Simulation summary

crystal	space group	case	theory	remark	result
RbLiOsCl6	P312, #149	-	HSE06 hybrid DFT	-	theoretical lowest direct bandgap 1.57 eV
WCu	Pbcm, #57	-	r2SCAN meta-GGA	-	cell volume per atom 13.9 Å³ per atom
AgCu2SbTe4	I-42m	-0.75% biaxial strain in the (110) plane	HSE06 hybrid DFT	-	cell volume per atom 29.5 Å³ per atom
La3Ge2	P4/mbm	-	r2SCAN meta-GGA	-	E above hull 68 meV per atom; cohesive energy of the solid 4.75 eV per atom; theoretical density 6.44 g/cc
Cu9In11Se20	I-4, #82	-	r2SCAN+rVV10	-	theoretical density 5.67 g/cc; decomposition energy ΔEd (compound minus competing phases) 46 meV per atom; cohesive energy of the solid 3.51 eV per atom
Mn2B	I4/mcm, #140	+2% (100) biaxial strain, out-of-plane dimension fixed	GGA-PBEsol	-	lowest zone-center optical phonon frequency (negative if imaginary) 217.2 1/cm
TiTaW	P3m1, #156	-	r2SCAN meta-GGA	-	E_f -0.03 eV per atom
Al4NP3	R3m, #160	As at the P position (site 3 of 3), substituted fraction x = 1/12	DD-r2SCANH	-	theoretical width of the largest electronic gap close to EF 1.440 eV; theoretical energy separation between the highest filled and lowest empty states 1.440 eV
BaZr(BO3)2	R-3c	(10-14) surface, ending in O over B, O, O and BaZr, from the bulk band edges	r2SCAN meta-GGA	-	surface ionization energy 7.20 eV
Fr2PuO3	Cmc21, #36	-	r2SCAN+U	-	E above hull 0.0 meV per atom; theoretical density 8.16 g/cc
GaAl2P3	Cc, #9	-	evGW0	-	theoretical band-gap energy 2.68 eV
LaMn3Cr4O12	Im-3	-	r2SCAN meta-GGA	-	maximum magnetic moment on an individual atom 3.30 Bohr magnetons; magnetization 0.00 T; magnetic energy difference ΔE = E_other − EFM (lowest-energy other order) -18 meV per magnetic atom
Ca3Ir(CN)3	P63/m	-	r2SCAN meta-GGA	-	average vibrational frequency of the calcium atoms 176 1/cm; average vibrational frequency of the iridium atoms 136 1/cm; average vibrational frequency of the carbon atoms 730 1/cm; average vibrational frequency of the nitrogen atoms 521 1/cm
(100)-oriented cubic SrTaO3 surface	-	-	r2SCAN meta-GGA	-	electron work function 2.47 eV
FeV3P4	Pm, #6	-	PET-OMat-S (machine-learned potential)	-	cell volume per atom 13.0 Å³ per atom
IrAuSn4	P4/mmm, #123	-	r2SCAN meta-GGA	-	partial DOS of Ir 5d states at EF per eV and Ir atom 0.41; partial DOS of Au 5d states at EF per eV and Au atom 0.11; partial DOS of Sn 5s states at EF per eV and Sn atom 0.11; partial DOS of Sn 5p states at EF per eV and Sn atom 0.25
Ca2Ag3Ga	Cm, #8	-	r2SCAN+SOC	-	mean density of states in a window of roughly ±0.2 eV centred on EF 0.520 states/eV per atom
Ag2CdSiO4	I-4, #82	-	r2SCAN + SOC	The undoped crystal's own electrons and holes change the coefficient by 10 μV/K or more up to 10¹⁸ per cm³ at 300 K, up to 10¹⁹ at 600 K and up to 10²⁰ at 900 K, and the second set's often at heavier doping and lower temperature too. Those values, of which some even have their sign reversed, hang on the gap, and on giving electrons and holes the same relaxation time. r2SCAN usually makes a gap too narrow. HSE06 gives these bands a gap of 1.24 eV	intrinsic a-axis conductivity normalised by the relaxation time τ at 300 K 0.015 ×10¹⁸ per Ω m s; intrinsic a-axis conductivity normalised by the relaxation time τ at 600 K 0.41 ×10¹⁸ per Ω m s; intrinsic a-axis conductivity normalised by the relaxation time τ at 900 K 1.6 ×10¹⁸ per Ω m s; relaxation-time-normalized electrical conductivity of the undoped crystal parallel to the c axis at 300 K 0.012 ×10¹⁸ per Ω m s; relaxation-time-normalized electrical conductivity of the undoped crystal parallel to the c axis at 600 K 0.34 ×10¹⁸ per Ω m s; relaxation-time-normalized electrical conductivity of the undoped crystal parallel to the c axis at 900 K 1.3 ×10¹⁸ per Ω m s
GeSi2	Pmna, #53	Al at the Si position (next to 4 Si), substituted fraction x = 1/16	r2SCAN meta-GGA	doubtful	theoretical energy separation between the highest filled and lowest empty states 0.000 eV
BiRuSe	P21/c, #14	Ru-site vacancy	r2SCAN with HSE06 band edges	further charges may be stable	number of singly occupied orbitals in the +1 charge state 1; number of singly occupied orbitals in the 0 charge state 0.00; number of singly occupied orbitals in the -1 charge state 1; number of singly occupied orbitals in the -2 charge state 0.00
KSr2Cr2F11	I4/mmm, #139	-	r2SCAN+U	-	first-neighbor distance r(Cr–F) 1.88 Å; first-neighbor distance r(Sr–F) 2.64 Å; first-neighbor distance r(K–F) 2.94 Å
Mg6GeO8	Fm-3m, #225	biaxial ε∥ = +1.6%, (001) plane	DD-r2SCANH	-	theoretical band-gap energy 7.82 eV
GaCH3Te	P3m1, #156	-	HSE06 hybrid DFT	-	theoretical lowest direct bandgap 3.02 eV
(010)-oriented CoPdNi3 surface	Cm, #8	slab thickness = 6.4 Å	GGA-PBEsol	-	surface formation energy 2.42 J/m²
AgCrHfS4	P2, #3	-	r2SCAN meta-GGA	-	4d orbital population per Ag atom (occupied states) 9.8; mean energy of the filled silver 4d states measured from the valence band edge -3.35 eV; 3d orbital population per Cr atom (occupied states) 4.7; mean energy of the filled chromium 3d states measured from the valence band edge -2.24 eV; 5d orbital population per Hf atom (occupied states) 2.6; 3p orbital population per S atom (occupied states) 4.7
ScAl3O6	C2/m, #12	-	r2SCAN meta-GGA	-	G 54 GPa; Young's modulus of elasticity 138 GPa
Ba5Ga2Al3Ge	P-6m2, #187	-	r2SCAN meta-GGA	-	G 22.0 GPa; Young's modulus of elasticity 54.5 GPa; Poisson ratio 0.24; theoretical density 4.85 g/cc; hydrostatic bulk modulus 34.7 GPa; elastic anisotropy (universal index) 0.01
La2RhZn3Ga4	P-4m2, #115	-	r2SCAN meta-GGA	-	bulk modulus 88 GPa
PdPtZnGa	F-43m, #216	-	r2SCAN meta-GGA	-	interband ε2 at 0.5 eV 44; interband ε2 at 0.75 eV 13; interband ε2 at 1 eV 5.2; interband ε2 at 1.25 eV 3.1; interband ε2 at 1.5 eV 2.9; interband ε2 at 2 eV 4.7
K2Pd3S4	Fddd, #70	-	r2SCAN meta-GGA	-	bulk modulus 28 GPa
Y3Mg2Ag	P4/mmm, #123	-	r2SCAN meta-GGA	-	optical dielectric constant (real part, 633 nm) -2.7; ε2 at 633 nm 15
Ca3UP4	P2/c, #13	-	r2SCAN meta-GGA	-	valence-band hole effective mass at an angle of 2° to the reciprocal axis a* 2.3 m_0; hole band mass in a direction inclined at 2° to [001] 4.6 m_0; effective hole mass parallel to b 6.7 m_0